We ran r2SCAN+rVV10 on Rb3CuSi4 (Pmmn) and found that its conventional cell volume is 480.5 Å³ and its number of atoms in the cell is 16.
When RhCuF6 (R-3) is calculated with SevenNet-l3i5 (machine-learned potential), the conventional cell volume (hexagonal axes) is 305.0 Å³ and the number of formula units Z is 3.
We ran r2SCAN on PbInZn4Si2As8 (Amm2) and found that its conventional cell volume is 752.0 Å³, its number of atoms in the cell is 32 and its volume per atom is 23.50 Å³.
We ran r2SCAN on cubic perovskite BaSiO3 (Pm-3m) and found that its conventional cell volume is 54.45 Å³ and its number of formula units Z is 1.
We ran PET-OMat-S (machine-learned potential) on kyanite (Al2SiO5) (P-1) and found that its conventional cell volume (Z = 4) is 303.3 Å³.
When TiW2Mn (P4/nmm) is calculated with r2SCAN, the conventional cell volume is 116.6 Å³ and the number of atoms in the cell is 8.
We ran r2SCAN on AuInSb2 (P-4m2) and found that its conventional cell volume is 128.3 Å³, its number of atoms in the cell is 4 and its volume per atom is 32.07 Å³.
When Sr2NbSnO6 (I4/m) is calculated with SOGGA, the conventional cell volume (Z = 2) is 271.6 Å³ and the volume per atom is 13.58 Å³.
We ran r2SCAN on MoLaBO6 (P2_1/c) and found that its conventional cell volume (72 atoms) is 925.9 Å³.
We ran CHGNet 0.3.0 (machine-learned potential) on ZnNi3 (I4/mmm) and found that its conventional cell volume is 90.54 Å³ and its number of atoms in the cell is 8.
When In2S5 (C2/m) is calculated with rev-vdW-DF2, the conventional cell volume is 331.0 Å³, the number of formula units Z is 2 and the volume per atom is 23.64 Å³.
When BaZn2AlSn (I4mm) is calculated with optPBE-vdW, the conventional cell volume (10 atoms) is 250.0 Å³ and the volume per atom is 25.00 Å³.
We ran r2SCAN+rVV10 on CuPtNb2 (C2/m) and found that its conventional cell volume (Z = 2) is 123.2 Å³.
We ran HSEsol on Zn2PbO3 (Immm) and found that its conventional cell volume (12 atoms) is 146.8 Å³.
When LuNiO3 (Pnma) is calculated with r2SCAN, the conventional cell volume (Z = 4) is 204.0 Å³ and the volume per atom is 10.20 Å³.
When matlockite-type BaFCl (P4/nmm) is calculated with PBE+D3, the conventional cell volume is 142.2 Å³ and the number of formula units Z is 2.
We ran r2SCAN on RhNaSSe (R3m) and found that its conventional cell volume (hexagonal axes, Z = 3) is 231.9 Å³.
When V3LiO8 (P2_1/m) is calculated with r2SCAN0, the conventional cell volume is 264.0 Å³, the number of atoms in the cell is 24 and the volume per atom is 11.00 Å³.
We ran MACE-MPA-0 (machine-learned potential) on δ-SnAu and found that its conventional cell volume is 95.39 Å³ and its number of atoms in the cell is 4.
We ran r2SCAN on Ti2InSr3O9 (P-3m1) and found that its conventional cell volume (15 atoms) is 192.4 Å³.
We ran r2SCAN+rVV10 on C49 ZrSi2 and found that its conventional cell volume is 199.7 Å³, its number of formula units Z is 4 and its volume per atom is 16.64 Å³.
We ran N12 on PbSrP (P4/nmm) and found that its conventional cell volume (6 atoms) is 175.7 Å³.
When GaAu2AsSe4 (I-4) is calculated with LAK, the conventional cell volume is 439.3 Å³ and the number of formula units Z is 2.
We ran r2SCAN on PtSr3Te4 (P4/nmm) and found that its conventional cell volume (Z = 2) is 553.9 Å³.